melanothallite (Cu₂OCl₂) was studied in r2SCAN, where its bulk modulus equals 41 GPa.
Cr₂IrB₂ (#58) was studied in r2SCAN, where its formation energy equals -0.34 eV/atom.
Sc₀.₈Y₀.₂O₁.₅/GaN was studied in r²SCAN with hybrid band edges (remark: a learned potential made the glass), where its hole barrier equals 1.034 eV.
Within r2SCAN, Ca4ScSn3 (I4/mcm) is found to have a mean Bader charge (Ca) of 1.34 e, a mean Bader charge (Sc) of 1.38 e and a mean Bader charge (Sn) of -2.24 e.
Tm₈Te (#189) was studied in r2SCAN, where its bulk modulus equals 50 GPa.
Within WC, Ag2SnSb (R-3m) is found to have a computed band gap of 0.00 eV.
Within LDA, ScPb (#11) is found to have a density of states within about 0.4 eV of the Fermi level of 0.639 states/eV per atom.
Within r2SCAN, BaAg3Sn (Imma) is found to have a mean Bader charge (Ba) of 1.33 e, a mean Bader charge (Ag) of -0.36 e and a mean Bader charge (Sn) of -0.27 e.
Within r²SCAN+rVV10 with HSE06 band edges, Cd on In's site in CdInPSe (R3m) (in the growth that favours it most) is found to have a formation energy with Fermi level at valence band top (charge 0) of 1.23 eV and a formation energy with Fermi level at valence band top (charge -1) of 1.27 eV.
Within r²SCAN+rVV10, Nb₆SI₉ (#2) is found to have an electrons per atom (filled shells, Nb 4d) of 4.3, a band centre from the valence band top (filled shells, Nb 4d) of -1.99 eV, an electrons per atom (filled shells, S 3p) of 4.3, a band centre from the valence band top (filled shells, S 3p) of -5.61 eV, an electrons per atom (filled shells, I 5p) of 5.2 and a band centre from the valence band top (filled shells, I 5p) of -3.29 eV.
CrB-type NiB (-3% uniaxial deformation along [010]) was studied in HSE06, where its lowest optical phonon at the zone centre (negative if imaginary) equals 211.7 cm⁻¹.
Be13BCl5F24 (Cm) was studied in r2SCAN, where its volume equals 14.4 Å³/atom.
Within r²SCAN+rVV10, R-3m GeSb2Te4(0001) on Fm-3m GeTe(111) is found to have a work of separation of 0.49 J/m² and a shortest distance across of 3.13 Å.
Within r2SCAN, Cu₂HgSiSe₃S (#8) is found to have an elastic constant (C46) of -0.7 GPa.
CaYIr (C2/m) was studied in r2SCAN, where its reflectance (450 nm) equals 48 %, its reflectance (550 nm) equals 46 %, its reflectance (633 nm) equals 51 % and its reflectance (650 nm) equals 51 %.
Y₂RhGe₂ (#12) was studied in r2SCAN, where its resistivity times mean free path along worst axis equals 36.2 ×10⁻¹⁶ Ω m².
Within r2SCAN, ZrNb₂AlC₂ (#194) (substrate: Ti(0001)) is found to have a strain at the best simple match to Ti(0001) of 7.8 %, a strain at the best match to Ti(0001) that keeps its symmetry of 6.5 %, a strain at the best simple match to Ti(0001) that keeps its symmetry of 7.8 % and a smallest cell that fits Ti(0001) within 2% of 142 Å².
Within r²SCAN with spin–orbit coupling, holes in Ag2HgSnTeS3 (Cm) (remark: The undoped crystal's own electrons and holes change the coefficient by 10 μV/K or more up to 10¹⁹ per cm³ at 300 K, up to 10²⁰ at 600 K and up to 10²⁰ at 900 K, and the second set's often at heavier doping and lower temperature too. Those values, of which some even have their sign reversed, hang on the gap, and on giving electrons and holes the same relaxation time. r2SCAN usually makes a gap too narrow. HSE06 gives these bands a gap of 0.66 eV) is found to have a Seebeck coefficient at 900 K (doping 1e+18 per cm³) of -58 μV/K, a Seebeck coefficient at 900 K (doping 1e+19 per cm³) of -18 μV/K, a Seebeck coefficient at 900 K (doping 1e+20 per cm³) of 226 μV/K and a Seebeck coefficient at 900 K (doping 1e+21 per cm³) of 130 μV/K.
Within r²SCAN+rVV10, ordered In₀.₇₅Al₀.₂₅Sb (#121) is found to have an elastic constant (C11) of 70.9 GPa, an elastic constant (C12) of 37.8 GPa, an elastic constant (C13) of 37.9 GPa, an elastic constant (C33) of 70.7 GPa, an elastic constant (C44) of 32.3 GPa and an elastic constant (C66) of 32.3 GPa.
Ca₂MgSb₂ (#36) was studied in r²SCAN+rVV10, where its mean on site force constant (Ca) equals 60 N/m, its mean on site force constant (Mg) equals 80 N/m and its mean on site force constant (Sb) equals 90 N/m.
Within HSE06, BaMnMo2O8 (R-3) is found to have a sizes of the largest moments within atomic spheres (Mn) of 4.25 μB.
The (111) surface plane of cubic Laves phase SrAl₂ (terminated by a half-occupied layer of Al, with Sr beneath) was studied in r2SCAN, where its outer atoms move out from slab middle (Al) equals -0.47 Å.
TaRuRhAl (F-43m) was studied in r2SCAN, where its mean Bader charge (Ta) equals 1.41 e, its mean Bader charge (Ru) equals -1.64 e, its mean Bader charge (Rh) equals -1.56 e and its mean Bader charge (Al) equals 1.78 e.
CoPd5CuGaS2 (C222) (double counting: fixed, bands: pbesol, kelvin: 600) was studied in PBEsol+DMFT at 600 K with a fixed double counting, where its magnetic ions' share of the states at the poorer edge of the gap by DMFT, taken as 0 if there is no gap or a wide band sets it equals 0.00 %.